First-principles data

r2SCAN run on orthorhombic Sc-Ga compound ScGa4 [#74] finished: average Bader volume of Sc = 11.8 Å^3, average Bader volume of Ga = 18.5 Å^3
r2SCAN run on orthorhombic tantalum tungsten manganese boride TaW2MnB4 [#25] finished: NN B–B separation = 1.84 Å, shortest Mn–B bond length = 2.25 Å, shortest W–B bond length = 2.29 Å, shortest Ta–B bond length = 2.34 Å
r2SCAN run on orthorhombic ZnPdP2O7 [#74] finished: ΔE(VB1–VB2) = 1.21 eV
HSE06 run on pyrochlore Yb2Mn2O7 finished: calculated band gap = 2.72 eV
r2SCAN+rVV10 with HSE06 band edges run on RhTe (10-11) (P63/mmc) on top of Ag2ZnSiS4 (010) (Pc) (remark: this method failed a lab check: a barrier's change between two metals on one substrate) finished: barrier height ΦBn = 1.52 eV, barrier height ΦBp = 1.46 eV
r2SCAN run on tetragonal scandium cobalt nickel carbide ScCoNi2C [#123] finished: real part of the dielectric function at 633 nm = 5.4, imaginary relative permittivity (2nk) at 633 nm = 15
r2SCAN+U+rVV10 run on Rb2AgCrCl6 [P-3m1] finished: electron effective mass mn* (density of states) = 7.0 m_0, conduction band effective density of states Nc at 300 K = 4.7e+20 cm^-3, energy separation to the next conduction band of the same spin = 0.09 eV, hole mass = 10 m_0, m*_DOS,h = 16 m_0, hole effective density of states (Nv) at 300 K = 1.5e+21 cm^-3
r2SCAN run on hexagonal yttrium nickel germanide Y2Ni6Ge3 [#189] finished: Vzz at the Y nucleus = 2.02 ×10²¹ V/m², asymmetry parameter of the electric field gradient at Y = 0.01, Vzz at the Ge nucleus = 3.35 ×10²¹ V/m², asymmetry parameter of the electric field gradient at Ge = 0.33, unsigned quadrupole coupling constant (QCC) of Ge = 15.9 MHz, highest Ge NQR frequency = 2.63 MHz
r2SCAN run on trigonal iron cobalt germanide Fe3Co4Ge2 [#164] finished: maximum local magnetic moment = 3.09 μB, Js = 1.58 T, magnitude of the spin polarization at the Fermi level = 45 %, energy by which FM order is favored over the best competing order = 69 meV per magnetic atom
r2SCAN with HSE06 band edges run on rhombohedral Sr7Zr(BO3)6 [#148], Zr_Sr, 3a (0, 0, 0), allowed μi giving the lowest defect ΔHf finished: defect formation energy at the valence band maximum (q = +2) = -6.88 eV, defect formation energy at the valence band maximum (q = 0) = 3.04 eV
r2SCAN run on orthorhombic Mg-Ag-Sn compound MgAg3Sn [#63] finished: stiffness coefficient c44 = 29.4 GPa, stiffness coefficient c55 = 30.8 GPa, stiffness coefficient c66 = 28.6 GPa
r2SCAN run on a-La18.18Si18.18O63.64, H_i, average over sites (remark: the same calculation in HSE06 failed its lab check; a learned potential made the glass) finished: (+/0) thermodynamic transition level above the valence band edge = 4.20 eV, acceptor ionization energy (0/−) = 1.67 eV, (+/−) thermodynamic transition level above the valence band edge = 2.93 eV
r2SCAN run on orthorhombic Zr-Co-Zn compound Zr11Co4Zn9 [#65] finished: Zr-4d N(EF) per eV per Zr atom = 0.72, Co-3d N(EF) per eV per Co atom = 0.53, Zn-3d N(EF) per eV per Zn atom = 0.012
r2SCAN run on orthorhombic calcium nickel silicide CaNi5Si3 [#63] finished: Vzz at the Ca nucleus = 0.01 ×10²¹ V/m²
r2SCAN run on monoclinic BeGeSi29N40 [#6] finished: ρ = 3.31 g/cm^3, E_compound − E_competing phases = 41 meV/atom, cohesive energy Ec = 5.93 eV atom⁻¹
r2SCAN run on orthorhombic barium germanide BaGe [#63] finished: upper limit of the phonon spectrum = 187 cm^-1, average phonon frequency = 100 cm^-1, ΘD from the first moment of the phonon DOS = 192 K, maximum phonon gap = 33 cm^-1, phonon zero-point energy EZP = 18.6 meV/atom, cv at 298 K = 0.232 J/g·K
r2SCAN+U with independent particles and r2SCAN+U's gap run on rhombohedral iron chromium oxide FeCrO3 [#161] finished: polarization-dependent absorption edge shift = 0.08 eV, high-frequency dielectric constant ε∞ in the independent-particle approximation = 6.13, α at λ = 589 nm = 0.00 per μm, maximum theoretical power conversion efficiency (PCE) of a solar absorber layer 30 nm thick = 7.3 %
PET-OMAD-S (machine-learned potential) run on monoclinic AlGaSSe2 [#9] finished: V/N = 23.5 Å³ per atom
r2SCAN with HSE06 band edges run on tetragonal Zn2SeS [#115], V_S (remark: further charges may be stable) finished: ZPL position for electron capture by a center of charge +1 = 1.73 eV, Franck–Condon shift for electron capture at charge +1 = 1.24 eV, average phonon energy for electron capture in charge state +1 = 12 meV, lower limit of the Huang-Rhys parameter for electron capture at q = +1 = 106.5, classical barrier for nonradiative electron capture in the +1 charge state = 0.05 eV
r2SCAN+rVV10 shifted to the HSE06 gap run on triclinic C13H15Cl2NO3Ru [#2] finished: long-wavelength index of refraction = 1.80, high-frequency dielectric constant ε∞ = 3.25, index of refraction at 589 nm = 1.85, Δn(λ → ∞) = 0.150, birefringence (λ = 589 nm) = 0.170, Abbe number Vd = 23
r2SCAN+U run on Zn0.5Ni0.5WO4 [#13], random-alloy phase finished: mean abs. μ_spin in Ni spheres = 1.71 μB
r2SCAN run on cubic Fe-Cr-Mn compound Fe2CrMn [#225] (remark: doubtful) finished: magnetization M = 1.36 μ_B/atom
r2SCAN+rVV10 run on Au2GeTe3 [Imm2] finished: B0 = 58 GPa
r2SCAN run on monoclinic As2Te2O9 [#9] finished: Bader partial charge averaged over As sites = 2.84 e, Bader partial charge averaged over Te sites = 2.56 e, Bader partial charge averaged over O sites = -1.20 e
TASK run on Sc3TaO7 [C2221] finished: harmonic mean of the directional hole effective masses = 1.985 m_0
r2SCAN+rVV10 run on monoclinic rubidium holmium tin telluride RbHoSnTe3 [#11] finished: b-axis hole effective mass = 0.70 m_0, mh* along [101] = 0.87 m_0, mh* at 14° from [10−1] = 9.1 m_0
r2SCAN run on orthorhombic Al4NP2Sb [#38], Pm-ordered, unlike-pair fraction 62% finished: V/N = 19.4 Å³ per atom
SevenNet-0 (machine-learned potential) run on monoclinic Ca8Te3SeF8 [#12] finished: B0 = 46 GPa
r2SCAN+rVV10 run on orthorhombic strontium aluminum phosphide Sr3AlP3 [#62] finished: electron effective mass along b = 0.19 m_0, effective electron mass in the a direction = 0.71 m_0, me* along c = 1.1 m_0
r2SCAN+SOC run on orthorhombic Fe-Rh-Pt compound Fe6RhPt5 [#71] finished: MAE density = 9.14 MJ/m³, E_MCA = 1.6 meV per magnetic atom, μ₀H_a = 15 T, magnetic hardness parameter κ = 2.20, theoretical limit of the magnetic energy product (BH)_max = 473 kJ/m³, spin magnetisation = 1.54 T
r2SCAN run on V3Ba–amorphous HfO2 interface (remark: a learned potential made the glass) finished: Φm of the separated electrode = 2.46 eV, work per unit area to separate the interface without relaxation = 2.37 J/m²
HSEsol run on rhombohedral cobalt scandium oxide CoSc2O [#166], uniaxial [0001] strain of -1% finished: V/N = 13.0 Å³ per atom